Within MACE-MPA-0 (machine-learned potential), Ti3SiO8 in Immm (remark: doubtful: the cell and its end members may not have kept one structure) is found to have an alloy formation enthalpy from the P42/mnm parent compounds TiO2 and SiO2 of 33.87 meV/atom.